Computed values

formula & symmetry & case & functional & result & measured \\
\hline
Cu1 Lu1 Si1 & No. 187 & - & DFT (r2SCAN) & density ρ 8.45 g/cm³; signed distance to the hull of all other phases (positive above) 18 meV per atom; E$_{coh}$ per atom 4.97 eV atom⁻¹; N(E$_F$) 0.36 per eV per atom & - \\
Br1 H2 Li2 N1 & No. 59 & - & the Bethe-Salpeter equation (on r2SCAN's bands) & E$_b$^BSE (lowest singlet exciton) 1.356 eV; first bright exciton energy above S$_1$ 0.000 meV; total oscillator strength f$_{tot}$ of the first bright exciton 1.59 per nm³; oscillator strength of the first bright exciton along its strongest polarization direction 4.8 per nm³; energy of the lowest singlet exciton relative to the lowest triplet 279.4 meV & - \\
ordered AlAs$_{0.5}$P$_{0.5}$ & No. 166 & - & DFT (LDA) & minimum optical phonon frequency ω$_{min}$ at the Γ point (imaginary modes negative) 139.6 cm⁻¹ & - \\
K4 Mg1 Sb2 & No. 166 & - & hybrid DFT (HSE06) & computed VBM–CBM gap 1.18 eV & - \\
Be1 Li3 O3 Rb1 & No. 39 & - & DFT (r2SCAN) & net magnetic moment μ 0.00 μB/atom & - \\
B1 Ba1 Br1 H4 & No. 160 & - & r2SCAN, of the electrons alone, at long wavelengths & n$_{max}$ − n$_{min}$ 0.023; optical refractive index 1.746 & - \\
Cd1 P1 Rb1 & No. 129 & - & HSEsol & computed E$_g$^dir 1.22 eV; density ρ 4.74 g/cm³; signed distance to the hull of all other phases (positive above) -81 meV per atom & - \\
delafossite copper gallium oxide & - & (0001) plane strained biaxially by -1.2% & DFT (PBEsol) & minimum optical phonon frequency ω$_{min}$ at the Γ point (imaginary modes negative) 127.1 cm⁻¹; average κ$_L$ at 300 K 31.60 W/(m·K); in-plane (⊥ c) lattice thermal conductivity at 300 K 23.98 W/(m·K) & - \\
Ag2 Mn1 Si1 & No. 225 & - & revPBE & average volume per atom 16.8 Å³/atom & - \\
Mo1 O13 V4 & No. 25 & - & DFT (r2SCAN) & ΔH$_f$ -2.37 eV atom⁻¹ & - \\
Li2 Sn2 Te3 & No. 166 & - & an independent-particle absorption spectrum (r2SCAN+rVV10, shifted to HSE06's gap) & Δn at 589 nm 0.565; index of refraction n for 589 nm light 5.83; computed blueshift of the optical absorption onset from the electronic band gap 0.27 eV & - \\
Ge1 Lu1 Pt1 & No. 62 & - & DFT (r2SCAN) & density ρ 13.24 g/cm³; signed distance to the hull of all other phases (positive above) -81 meV per atom; E$_{coh}$ per atom 5.81 eV atom⁻¹; N(E$_F$) 0.34 per eV per atom & - \\
S3 Si1 Sn1 & No. 62 & - & r2SCAN+rVV10 & net magnetic moment μ 0.00 μB/atom & - \\
β-Ga2O3 & C2/m & +3% uniaxial strain along [100] & HSE06@PBE & computed direct band gap 3.892 eV & unstrained Ga2O3 (β, C2/m): smallest direct gap 4.9 eV (ARPES) \\
C2 O7 Ti2 & No. 12 & - & r2SCAN+rVV10 & lowest optical phonon frequency 146 cm⁻¹; highest zone-centre vibrational frequency including the LO shift 1797 cm⁻¹; total hyperbolic bandwidth 755 cm⁻¹; frequency of the softest polar mode 146 cm⁻¹ & - \\
InAl3P4 & R3m & on the lattice of InAl3As4 & B3LYP & computed direct band gap 2.523 eV & - \\
4H-tin diselenide & - & - & HSE06+D3 & ΔH$_f$ -0.45 eV atom⁻¹ & SnSe2 (P-3m1): formation enthalpy -124.7 kJ/mol (298 K) \\
HfZrO4 & P21212 & - & hybrid DFT (HSE06) & computed VBM–CBM gap 6.08 eV & - \\
SrLu2O2F4 & P21/c & - & r2SCAN+rVV10 & ΔH$_f$ -4.21 eV atom⁻¹ & - \\
As1 Ca3 N1 & No. 62 & - & r2SCAN+rVV10 & density ρ 3.29 g/cm³; signed distance to the hull of all other phases (positive above) -139 meV per atom; E$_{coh}$ per atom 4.23 eV atom⁻¹ & - \\
F4 Mo1 O2 Rb2 & No. 40 & - & DFT (r2SCAN) & net magnetic moment μ 0.00 μB/atom & - \\
Al1 Br4 I1 & No. 12 & - & rev-vdW-DF2 & density ρ 3.53 g/cm³ & - \\
Bi3 N8 V3 & No. 6 & +1.2% uniaxial strain parallel to [100] & vdW-DF-C09 & computed direct band gap 0.763 eV & - \\
Bi1 F5 Hg2 & No. 26 & - & DFT (r2SCAN) & signed distance to the hull of all other phases (positive above) 46 meV per atom & - \\